DFT results

tetragonal FeRh5Ga4 [P4/mmm, no. 123]; SevenNet-0 (machine-learned potential); unit cell volume: 140.4 Å³; number of formula units Z: 1
MgCu2GeTe4 [Pmm2]; PET-OMat-S (machine-learned potential); unit cell volume: 233.8 Å³; number of atoms in the cell: 8; volume per atom: 29.22 Å³
orthorhombic YLuAu2In4 [Amm2, no. 38]; r²SCAN; unit cell volume (Z = 2): 361.7 Å³
monoclinic Li2BiAsO6 [C2, no. 5]; HSE06; unit cell volume (Z = 2): 225.2 Å³
rhombohedral Cu2ReBr6 [R-3, no. 148]; rev-vdW-DF2; unit cell volume (hexagonal axes, 27 atoms): 686.0 Å³
CsCl-type AuY; PBE; unit cell volume (2 atoms): 46.82 Å³
CsSrGaH6 [F-43m]; r2SCAN+rVV10; unit cell volume: 594.4 Å³; number of formula units Z: 4
hexagonal HfMoS4 [P-6m2, no. 187]; rev-vdW-DF2; unit cell volume (Z = 1): 117.1 Å³
tetragonal FrNaTe [P4/nmm, no. 129]; HSE06; unit cell volume: 251.4 Å³; number of atoms in the cell: 6
tetragonal MgLa2Cu3Al4 [P-4m2, no. 115]; r²SCAN; unit cell volume (10 atoms): 198.7 Å³; volume per atom: 19.87 Å³
SrSiS3 [Cmce]; r2SCAN+rVV10; unit cell volume (Z = 8): 1022 Å³
orthorhombic Mn3Co4Ge [Cmmm, no. 65]; PBEsol (remark: doubtful: it relaxed to a cell whose proportions differ from the given one's by over 8%); unit cell volume (Z = 2): 179.9 Å³; volume per atom: 11.25 Å³
orthorhombic Ca2NiPtIn4 [Amm2, no. 38]; r²SCAN; unit cell volume: 352.4 Å³; number of atoms in the cell: 16
CH2O2F2 [C2/c]; r²SCAN; unit cell volume: 275.2 Å³; number of formula units Z: 4; volume per atom: 9.830 Å³
triclinic Cs2Tl2HgSe4 [P-1, no. 2]; r2SCAN+rVV10; unit cell volume: 312.1 Å³; number of formula units Z: 1
matlockite-type SrFCl [P4/nmm]; r2SCAN+D3(BJ); unit cell volume (6 atoms): 117.0 Å³
CsKGe2Cl6 [P4/mmm]; PBEsol; unit cell volume: 276.3 Å³; number of atoms in the cell: 10
orthorhombic Rh5Ge2Si [Pbam, no. 55]; PET-OMat-S (machine-learned potential); unit cell volume (Z = 2): 226.7 Å³
monoclinic Rb5Li6B11O22 [C2, no. 5]; HSE06+D3; unit cell volume (Z = 2): 1057 Å³
monoclinic CaCdZnO3 [P21/m, no. 11]; PBEsol; unit cell volume (12 atoms): 143.0 Å³; volume per atom: 11.92 Å³
Na2TiF6 [P-31m]; MS0; unit cell volume (9 atoms): 114.5 Å³; volume per atom: 12.73 Å³
tetragonal Al2MnNi [P4/mmm, no. 123]; PET-OMat-S (machine-learned potential); unit cell volume: 50.31 Å³; number of atoms in the cell: 4; volume per atom: 12.58 Å³
NaCl-type neodymium(III) nitride; r²SCAN; unit cell volume (Z = 4): 137.1 Å³
trigonal Mg2EuAs2 [P-3m1, no. 164]; r²SCAN; unit cell volume: 120.4 Å³; number of atoms in the cell: 5
trigonal WMoNi3Al7 [P312, no. 149]; PBE; unit cell volume: 169.3 Å³; number of atoms in the cell: 12
Mg7Al2W4Mo4N18H2 [P-3m1]; r2SCAN+rVV10; unit cell volume (37 atoms): 353.0 Å³
monoclinic Cu2NbO3 [Pc, no. 7]; r²SCAN; unit cell volume: 836.6 Å³; number of atoms in the cell: 72; volume per atom: 11.62 Å³
hexagonal LiZrPd2 [P63/mmc, no. 194]; PBEsol; unit cell volume (8 atoms): 129.9 Å³
triclinic C36H26N8 [P-1, no. 2]; r2SCAN+rVV10; unit cell volume (Z = 1): 660.1 Å³; volume per atom: 9.430 Å³
tetragonal FeRh9Zn2 [P4/mmm, no. 123]; r²SCAN; unit cell volume (Z = 1): 163.1 Å³; volume per atom: 13.59 Å³
trigonal InGaSSe2 [P3m1, no. 156]; r2SCAN+rVV10; unit cell volume (Z = 1): 114.8 Å³
NaLiTa2O6 [R3]; PBE; unit cell volume (hexagonal axes): 347.2 Å³; number of atoms in the cell: 30